W2VSi2 (P4/mbm) was studied in HSE (remark: doubtful: it includes the strain energy of another functional's geometry), where its E$_{form}$ equals -0.16 eV/atom.
YBiTe$_{3}$ (R3m) was studied in r2SCAN+D4, where its computed E$_{gap}$ equals 1.31 eV.